Computed values

Ca$_{3}$Cu$_{2}$O$_{4}$Cl$_{2}$ (I4/mmm) by MACE-MPA-0 (machine-learned potential) => unit-cell volume (Z = 2) 329.3 Å³, volume per atom 14.97 Å³
Cs$_{2}$CaCl$_{4}$ (I4/mmm) by r2SCAN0 => unit-cell volume (Z = 2) 499.1 Å³
AsF5 (I4/m) by SevenNet-0+D3(BJ) (machine-learned potential) => cell volume (Z = 2) 167.0 Å³
MgRuIrGa (F$\bar{4}$3m) by DFT-LDA => conventional cell volume 217.6 Å³, number of atoms in the cell 16
HfWO$_{4}$ (P2$_{1}$/c) by DFT (r2SCAN) => unit cell volume (Z = 2) 144.5 Å³
L12 PtPd$_{3}$ by PET-OMat-S (machine-learned potential) => volume of the conventional unit cell 61.30 Å³, number of atoms in the cell 4
WSb$_{7}$Te$_{16}$F$_{48}$ (P1) by r2SCAN+rVV10 => volume of the conventional unit cell (72 atoms) 1337 Å³
Ca$_{15}$Mg$_{6}$Sb$_{4}$As$_{2}$S$_{12}$ (C2/m) by r2SCAN+rVV10 => cell volume 1895 Å³, number of formula units Z 2
ordered Mg$_{0.25}$Hg$_{0.75}$Se (C2/m) by hybrid DFT (HSE06) => conventional cell volume (16 atoms) 395.3 Å³
La2Rh4GaSb3 (P-4m2) by DFT (r2SCAN) => cell volume 209.9 Å³, number of formula units Z 1, volume per atom 20.99 Å³
LaInSe$_{2}$ (P2$_{1}$/m) by DFT (PBEsol) => unit cell volume (8 atoms) 206.6 Å³, volume per atom 25.82 Å³
Ge$_{3}$Nb$_{8}$SiTe$_{16}$ (P$\bar{1}$) by r2SCAN+rVV10 => conventional cell volume (28 atoms) 740.9 Å³, volume per atom 26.46 Å³